First-principles data

r²SCAN gives Zr10GaSb6 in P-31m, trigonal an energy above hull of 1 meV/atom, a cohesive energy of 5.25 eV/atom, a states at Fermi level of 0.49 per eV per atom, an unenhanced Sommerfeld coefficient of 19.7 mJ/(mol K²), a density of 7.67 g/cm³ and a formation energy with spin-orbit coupling of -0.834 eV/atom.